Simulation summary

V₂Sr₃O₆ in P1̄ / DFT-HSE06 / calculated VBM–CBM gap: 2.48 eV
A15 niobium-germanium in Pm3̄n / DFT-r2SCAN / average net Bader charge per Nb atom: 0.39 e / average net Bader charge per Ge atom: -1.17 e
SrCl₂·6H₂O in P321 / r²SCAN + spin-orbit coupling / spin splitting of the valence band: 0.00 meV / energy separation of the spin-split conduction bands: 0.00 meV
Pt₆RhSb in P4/mmm / DFT-r2SCAN / average net Bader charge per Rh atom: 0.33 e / average net Bader charge per Pt atom: -0.23 e / average net Bader charge per Sb atom: 1.03 e
Sn₂PtNiZr₂ in Pm / DFT-HSE06 / calculated minimum direct band gap: 0.80 eV / calculated energy gap including spin-orbit interaction: 0.53 eV / calculated minimum direct band gap with spin-orbit coupling: 0.71 eV
ordered In₀.₇₅Al₀.₂₅Sb in I4̄2m, electrons in the conduction band / HSE06 + spin-orbit coupling / maximum power factor divided by relaxation time at 300 K: 7.9 ×10¹⁰ W/(m K² s) / maximum power factor divided by relaxation time at 600 K: 27 ×10¹⁰ W/(m K² s) / maximum power factor divided by relaxation time at 900 K: 53 ×10¹⁰ W/(m K² s)
Cs2KCu2Br7 in I4/mmm / r²SCAN+rVV10 / E_form: -1.23 eV/atom
K2NaRuCl6 in C2/m / r²SCAN+rVV10 / electron effective mass m*: 4.00 m₀
SiO₂(001) (P4₁2₁2)/cubic ZnS(100) heterojunction / r²SCAN+rVV10 with HSE06 band edges / valence band lineup (film measured from the substrate): -1.77 eV / conduction band lineup (film measured from the substrate): 2.38 eV; vs measured: the interface of SiO2 with ZnS: valence band offset = 2.8 eV (ZnS's edge is the higher, (111) face)
Mn₂Tl₃Cl₇ in I4/mmm / r²SCAN+U+rVV10 shifted to the HSE06 gap / direct absorption edge (α = 1 μm⁻¹): 4.91 eV / calculated excess of the optical onset over the energy gap: 0.24 eV / direct absorption edge (α = 10 μm⁻¹): 5.29 eV / direct absorption coefficient at 589 nm: 0.00 per μm / ideal PCE at 0.5 μm absorber thickness (direct transitions only): 0.0 %
C₃HF₆KO₄S₂ in C2/c / r²SCAN+rVV10 / energy above the convex hull: 313 meV/atom / E_coh: 4.25 eV/atom / crystal density: 2.39 g cm⁻³
niobium oxide diiodide (NbOI₂) in C2, electrons in the conduction band / HSE06 + spin-orbit coupling / Seebeck coefficient at 600 K and a carrier concentration of 1e+18 cm⁻³: -662 μV K⁻¹ / Seebeck coefficient at 600 K and a carrier concentration of 1e+19 cm⁻³: -464 μV K⁻¹ / Seebeck coefficient at 600 K and a carrier concentration of 1e+20 cm⁻³: -268 μV K⁻¹ / Seebeck coefficient at 600 K and a carrier concentration of 1e+21 cm⁻³: -85 μV K⁻¹